DFT results

Q: What does r2SCAN+rVV10 give for amorphous Zn75Hf25 oxide (remark: a learned potential made the glass)?
A: The Cahill–Pohl κ_min at 300 K is 0.91 W m⁻¹ K⁻¹, the high-temperature k_min from the Cahill model is 1.0 W m⁻¹ K⁻¹, the longitudinal sound velocity is 4.83 km s⁻¹ and the transverse speed of sound is 2.39 km s⁻¹.

Q: What does DFT-r2SCAN give for ZrTi2N4 (Cmcm)?
A: The 44 component of the elastic stiffness tensor in Voigt notation is 174 GPa, the 55 component of the elastic stiffness tensor in Voigt notation is 132 GPa and the 66 component of the elastic stiffness tensor in Voigt notation is 181 GPa.

Task: estimate the r2SCAN with HSE06 band edges result for the interface between Re and GaP(100) (remark: this method failed a lab check: a barrier's change between two contacts on one III–V crystal; this method failed a lab check: a barrier's change between two nitrides or other such compounds on Si or Ge).
Answer: Schottky barrier Φ_n 1.12 eV and Schottky barrier Φ_p 1.11 eV

Task: estimate the r2SCAN+rVV10 result for (C6H18N2)Cl2 (P-1).
Answer: electron band mass 1.10 m0

Task: estimate the DFT-r2SCAN result for SrYIn4O8 (R3m).
Answer: imaginary part of the dielectric constant due to interband transitions at 0.5 eV 0.00, imaginary part of the dielectric constant due to interband transitions at 0.75 eV 0.00, imaginary part of the dielectric constant due to interband transitions at 1 eV 0.00, imaginary part of the dielectric constant due to interband transitions at 1.25 eV 0.16, imaginary part of the dielectric constant due to interband transitions at 1.5 eV 2.6 and imaginary part of the dielectric constant due to interband transitions at 2 eV 1.4

Q: What does r2SCAN+SOC give for CB electrons in BaCuScTe3 (Cmcm) (remark: The undoped crystal's own electrons and holes change the coefficient by 10 μV/K or more up to 10¹⁸ per cm³ at 300 K, up to 10¹⁹ at 600 K and up to 10²⁰ at 900 K, and the second set's often at heavier doping and lower temperature too. Those values, of which some even have their sign reversed, hang on the gap, and on giving electrons and holes the same relaxation time. r2SCAN usually makes a gap too narrow. HSE06 gives these bands a gap of 0.60 eV)?
A: The Seebeck coefficient at 600 K and a carrier concentration of 1e+18 cm⁻³ is -11 uV/K, the Seebeck coefficient at 600 K and a carrier concentration of 1e+19 cm⁻³ is -275 uV/K, the Seebeck coefficient at 600 K and a carrier concentration of 1e+20 cm⁻³ is -162 uV/K and the Seebeck coefficient at 600 K and a carrier concentration of 1e+21 cm⁻³ is -56 uV/K.

Q: What does DFT-HSE06 give for Al_Sc-N_O in C-type Sc2O3?
A: The transition level (2+/0) above E_v is 2.12 eV, the transition level (2+/0) below E_c is 3.57 eV, the acceptor level (0/-) above E_v is 2.45 eV and the acceptor level (0/-) below E_c is 3.25 eV.

Q: What does DFT-r2SCAN give for Y2ScAlO (P4/mmm)?
A: The abs(C_Q) for O is 0.548 MHz and the highest zero-field quadrupole resonance frequency of the O nuclei is 0.164 MHz.

Task: estimate the r2SCAN+SOC result for Sc3Mn (Cmcm).
Answer: magnetic anisotropy energy density 0.25 MJ/m³ and magnetic anisotropy energy (MAE) 0.14 meV per magnetic atom

Q: What does r2SCAN+rVV10 give for CsCrP2Se4S3 (C2)?
A: The zz component of the Cs electric-field-gradient tensor in its principal axis system is 6.26 ×10²¹ V/m², the EFG asymmetry (Cs) is 0.68, the abs(C_Q) for Cs is 0.519 MHz, the highest zero-field quadrupole resonance frequency of the Cs nuclei is 0.106 MHz, the zz component of the Cr electric-field-gradient tensor in its principal axis system is 0.22 ×10²¹ V/m² and the EFG asymmetry (Cr) is 0.92.

Task: estimate the DFT-r2SCAN result for MgCu4In (F-43m).
Answer: average frequency weighted by the Mg partial VDOS 208 cm-1, average frequency weighted by the Cu partial VDOS 157 cm-1 and average frequency weighted by the In partial VDOS 103 cm-1

Q: What does DFT-r2SCAN give for Mg2MnSc2S6 (C2/m) (at T = 600 K)?
A: The frequency below which phonons contribute 50% of κ_L in 100 nm grains is 70 cm-1 and the frequency below which phonons contribute 90% of κ_L in 100 nm grains is 292 cm-1.